Computed values

crystal	symmetry	system	theory	remark	calculated energy band gap [eV]	measured
monoclinic K2Er2B2TeO10	P2_1/c, #14	-	HSE06	4f levels left out	5.1	-
CrZrF6	I4/mmm	-	GW (G0W0 from r2SCAN)	-	4.9	-
FeB	Cmcm	-	r2SCAN	-	0.0	FeB (Pnma): band gap = 0 eV (a metal, no gap)
monoclinic tetratitanium heptoxide	C2/m, #12	-	HSE06	-	2.2	Ti4O7 (phase not stated): optical gap = 0.25 eV (low-temperature phase, absorption onset near 5 um, optical absorption onset)
triclinic MgGa8Al2	P-1, #2	-	HSE06	-	0.0	-
PbZnTe2	R3m	+1% biaxial strain in the (0001) plane	HSE06+D3	-	1.1	-
tetragonal VCo2PdN	P4/mmm, #123	-	PBEsol+DMFT	-	0.0	-
triclinic C19H14NOPS	P-1, #2	-	HSE06	-	4.1	-
triclinic C9H10O4	P-1, #2	-	HSE06	-	4.2	-
NiFe2TiO6	R3	-	optB88-vdW	-	0.0	-
monoclinic gallium niobate	C2/m, #12	-	GW (G0W0 from r2SCAN)	-	5.7	-
cubic Rb2NaAlF6	Fm-3m, #225	same cell size and shape as K2NaAlF6	HSE06@PBE	-	10.0	-